Task: estimate the r²SCAN+rVV10 result for VHfCa<sub>2</sub>N<sub>4</sub> (space group P2/m, no. 10) (on the lattice of Ca2HfTaN4) (remark: doubtful: the cells may be in different spin or electronic states, so their differences needn't come from the stated change).
Answer: DOS near E<sub>F</sub> (about ±0.2 eV) 0.157 states/eV per atom

Q: What does PET-OMat-S (machine-learned potential) give for Al<sub>3</sub>P<sub>2</sub>As (space group P-4m2, no. 115)?
A: The lowest zone-centre optic mode frequency (negative when imaginary) is 71.45 cm-1, the average κ<sub>L</sub> at 300 K is 40.15 W m⁻¹ K⁻¹, the lattice thermal conductivity perpendicular to the c axis at 300 K is 46.90 W m⁻¹ K⁻¹, the κ<sub>L</sub> along the c axis at 300 K is 26.63 W m⁻¹ K⁻¹ and the average lattice thermal conductivity of the isotopically pure crystal at 300 K is 40.15 W m⁻¹ K⁻¹.

Task: estimate the r²SCAN+rVV10 result for SbTeAt (space group C2/m, no. 12).
Answer: mean Bader atomic volume of antimony 26.6 Å³, mean Bader atomic volume of tellurium 37.9 Å³ and mean Bader atomic volume of astatine 46.2 Å³

Q: What does r²SCAN+rVV10 with HSE06 band edges give for Pnma NaMgF3(010) on Fm-3m HfO2(110)?
A: The valence band offset of NaMgF<sub>3</sub> with respect to HfO<sub>2</sub> is -3.18 eV and the conduction band offset of NaMgF<sub>3</sub> with respect to HfO<sub>2</sub> is 1.00 eV.

Q: What does r²SCANh, of the electrons alone, at long wavelengths give for Zn<sub>2</sub>HgMgS<sub>4</sub> (space group I-42m, no. 121)?
A: The birefringence is 0.019 and the optical index n is 2.289.

Task: estimate the r2SCAN result for Hf<sub>2</sub>CN (space group R-3m, no. 166).
Answer: hyperbolic spectral bandwidth Δ(ħω) 0.00 eV and mean ε2 over 800–2500 nm (interband only, no Drude term) 2.4

Task: estimate the r2SCAN result for FeSbS (space group P2<sub>1</sub>/c, no. 14).
Answer: static ε<sub>r</sub> 33.8

Q: What does HSE06 give for Nb<sub>8</sub>SrO<sub>14</sub> (space group Pbam, no. 55)?
A: The formation enthalpy is -2.63 eV atom⁻¹.